First-principles data

monoclinic OsBr6F2 (P21/c) / r2SCAN+rVV10 / effective electron mass at 16° to the a* axis 0.90 mₑ / electron effective mass m_e* along the b direction 3.1 mₑ
monoclinic YZr5N6 (C2/m) / DFT-r2SCAN / density of states at the Fermi level 0.31 per eV per atom
trigonal CuScS2 (P3m1), Nd dopant on a Cu site / DFT-HSE06 (remark: further charges may be stable; 4f levels left out) / ε(+2/+1) − E_v 1.36 eV / E_c − ε(+2/+1) 0.53 eV
orthorhombic Bi2WO6 (Aea2) / DD-RSH-CAM / theoretical smallest direct gap 4.212 eV
GdLuY2RuBr5 (P1) / DFT-r2SCAN (remark: the magnetic order is undecided) / magnetization M 0.00 μB per atom
orthorhombic Th4Ge3Bi (Pmmm) / r2SCAN+rVV10 / magnetization M 0.00 μB per atom
Ba2S3 (I41md) / r2SCAN+rVV10 / linear thermal expansion coefficient α_a at 300 K 27.0 ppm/K / axial thermal expansivity (1/b)(db/dT) at 300 K 27.0 ppm/K / linear thermal expansion coefficient along the c axis at 300 K 7.6 ppm/K
double perovskite Ba2MgReO6 / DFT-r2SCAN / fractional change in magnetic moment per fractional change in volume 0.07 / bulk modulus 136 GPa
orthorhombic Ta6Mn5Co (Immm) / DFT-r2SCAN / density of states at the Fermi level 0.26 per eV per atom
NiVO4 (Cmcm), double counting: following, bands: r2scan, kelvin: 600 / r2SCAN+DMFT at 600 K / smaller of the magnetic-ion shares of the valence and conduction band edge states in DMFT, taken as 0 when no gap exists or a wide band sets it 0.00 %
K2Zn2(SO4)3 (P213) / DFT-r2SCAN / m*_DOS (electrons) 0.50 mₑ / effective density of states in the conduction band at 300 K 9e+18 per cm³ / gap to the next-higher conduction band 1.23 eV / valence-band hole effective mass 25 mₑ / valence-band density-of-states effective mass 20 mₑ / valence band effective density of states N_v at 300 K 2.2e+21 per cm³
orthorhombic TaPd3 (Pmmn) / DFT-PBEsol / average DOS within approximately ±0.2 eV of the Fermi level 0.533 states/eV per atom / Hill-averaged shear modulus G_H 82.95 GPa / Young's modulus (Voigt–Reuss–Hill average) 222.8 GPa / Poisson's ratio (Voigt–Reuss–Hill average) 0.343 / polycrystalline longitudinal sound velocity 4.997 km/s / polycrystalline transverse sound velocity 2.444 km/s
orthorhombic NbMo2B4 (Immm) / DFT-r2SCAN / width of the energy range where the principal components of Re ε differ in sign 0.00 eV / average interband ε₂ between 800 and 2500 nm 58
chalcopyrite CdGeAs2, Mg dopant on a Ge site, 1 in 8 / DFT-HSE06 (remark: doubtful: it includes the strain energy of another functional's geometry) / substitutional energy 0.77 eV
orthorhombic La3Pd4Si4 (Immm) / DFT-r2SCAN / real part of the dielectric constant at a wavelength of 633 nm -0.84 / imaginary dielectric function ε_2(633 nm) 8.3
orthorhombic NiRuSi (Pnma) / DFT-r2SCAN / reflectivity at 450 nm 47 % / reflectivity at 550 nm 52 % / reflectivity at 633 nm 49 % / reflectivity at 650 nm 49 %
tetragonal CuIn2PS2 (I-4m2), Ni dopant on a Cu site, in the growth that favours it most / r2SCAN with HSE06 band edges / defect formation energy at the valence band maximum (q = +1) 0.14 eV / defect formation energy at the valence band maximum (q = 0) 0.98 eV / defect formation energy at the valence band maximum (q = -1) 2.66 eV
orthorhombic Ti3GeO (Cmcm) / DFT-r2SCAN / temperature coefficient of resistivity at 300 K 0.41 % per K / electrical resistivity at 77 K 4.4 micro-ohm cm / resistivity of a 8 nm nanowire along the most favorable of the three axes at 300 K 53 micro-ohm cm / current-weighted electron mean free path at 300 K 4.7 nm / τ_Drude (300 K) 12 fs / carrier thermal conductivity at 300 K according to the Wiedemann–Franz law 15 W m-1 K-1
monoclinic Th(C2O4)2·2H2O (C2/c) / r2SCAN+rVV10 / effective electron mass at 8° to the c direction 7.4 mₑ / electron effective mass m_e* along the b direction 11 mₑ
tetragonal SrSnTa2O7 (I-4m2), electron carriers / r2SCAN+SOC (remark: The undoped crystal's own electrons and holes change the coefficient by 10 μV/K or more up to 10¹⁹ per cm³ at 900 K, and the second set's often at heavier doping and lower temperature too. Those values hang on the gap, and on giving electrons and holes the same relaxation time. r2SCAN usually makes a gap too narrow. HSE06 gives these bands a gap of 1.33 eV) / Seebeck coefficient α for a doping density of 1e+18/cm³ at 300 K -473 uV/K / Seebeck coefficient α for a doping density of 1e+19/cm³ at 300 K -276 uV/K / Seebeck coefficient α for a doping density of 1e+20/cm³ at 300 K -98 uV/K / Seebeck coefficient α for a doping density of 1e+21/cm³ at 300 K -19 uV/K
YLaInSn (F-43m) / PET-OMat-S (machine-learned potential) / mean atomic volume 29.0 Å^3/atom
tetragonal BaZn2Ga2 (I4/mmm) / DFT-r2SCAN / Ba 5d contribution to N(E_F) in states per eV per Ba atom 0.66 / Zn 3d contribution to N(E_F) in states per eV per Zn atom 0.013 / Ga 4s contribution to N(E_F) in states per eV per Ga atom 0.053 / Ga 4p contribution to N(E_F) in states per eV per Ga atom 0.49
rhombohedral Ag6RuF12 (R-3) / DFT-r2SCAN / mean atomic volume 15.1 Å^3/atom
C15 TaCr2 / DFT-r2SCAN / reflectivity at 450 nm 66 % / reflectivity at 550 nm 65 % / reflectivity at 633 nm 64 % / reflectivity at 650 nm 64 %